DFT results

Formula, Space group, Method, Shortest distance between two atoms [Å]
gadolinium orthoniobate, P2/c, PBEsol, 1.858